Within DFT-LDA, Sr2Ge (No. 225) is found to have a cell volume (12 atoms) of 417.4 Å³ and a volume per atom of 34.78 Å³.
NaCuBi2O2S2 (No. 115) was studied in r2SCAN+D3(BJ), where its volume of the unit cell equals 134.4 Å³, its number of atoms in the cell equals 8 and its volume per atom equals 16.80 Å³.
Within r2SCAN meta-GGA, TaNi6Zn (No. 187) is found to have a unit cell volume of 92.08 Å³ and a number of formula units Z of 1.
Within GGA-PBEsol, CsRbCa2Sb2 (No. 99) is found to have a unit-cell volume of 245.5 Å³ and a number of atoms in the cell of 6.
ScSiTeSe2 (No. 2) was studied in r2SCAN+rVV10, where its unit cell volume equals 266.3 Å³ and its number of formula units Z equals 2.
Within r2SCAN meta-GGA, Sm2SCl4 (No. 15) is found to have a unit cell volume (Z = 4) of 683.2 Å³.
Within r2SCAN+rVV10, Sr2PdO3 (No. 71) is found to have a unit cell volume of 178.7 Å³ and a number of formula units Z of 2.
AgBiSF2 (No. 63) was studied in r2SCAN meta-GGA, where its unit cell volume equals 391.9 Å³ and its number of formula units Z equals 4.
Within r2SCAN+rVV10, CoNiRu4 (No. 123) is found to have a unit-cell volume (Z = 1) of 74.52 Å³ and a volume per atom of 12.42 Å³.
Within PET-OMat-S (machine-learned potential), NbBiO5 (No. 85) is found to have a volume of the unit cell of 206.6 Å³ and a number of formula units Z of 2.
spinel Ge3N4 was studied in WC, where its volume of the unit cell equals 560.9 Å³ and its number of formula units Z equals 8.
HgGe2ZnTe4 (No. 12) was studied in GGA-PBEsol, where its volume of the unit cell equals 401.8 Å³ and its number of atoms in the cell equals 16.
Ni9Zn2Al7 (P-31m) was studied in r2SCAN meta-GGA, where its conventional cell volume (18 atoms) equals 210.4 Å³.
Within DFT-LDA, Ge is found to have a cell volume V of 178.6 Å³ and a number of atoms in the cell of 8.
Within r2SCAN+rVV10, NaAsS2 (No. 14) is found to have a cell volume (16 atoms) of 363.4 Å³.
LiYAsH (No. 129) was studied in r2SCAN meta-GGA, where its unit-cell volume equals 124.0 Å³ and its number of atoms in the cell equals 8.
Within SevenNet-l3i5 (machine-learned potential), Ta5Ru6Pt (No. 71) is found to have a cell volume V of 379.8 Å³ and a number of formula units Z of 2.
Sr2Si3 (Cmcm) was studied in PET-OMat-S (machine-learned potential), where its unit cell volume (20 atoms) equals 495.9 Å³.
Within r2SCAN meta-GGA, Rb2SrZn2Se4 (No. 12) is found to have a unit-cell volume of 536.0 Å³ and a number of formula units Z of 2.
LaPdCuSn2 (No. 129) was studied in r2SCAN meta-GGA, where its unit cell volume (Z = 2) equals 221.5 Å³.
GaAs (No. 166) was studied in GGA-PBE, where its volume of the unit cell (hexagonal axes, Z = 6) equals 289.5 Å³.
Within GGA-PBEsol, TaAgZn6 (No. 123) is found to have a unit-cell volume (Z = 1) of 116.7 Å³ and a volume per atom of 14.58 Å³.
V2WMo (No. 225) was studied in r2SCAN meta-GGA, where its unit cell volume equals 229.6 Å³, its number of formula units Z equals 4 and its volume per atom equals 14.35 Å³.
Within r2SCAN+rVV10, LaVS4 (No. 125) is found to have a volume of the conventional unit cell (12 atoms) of 280.7 Å³.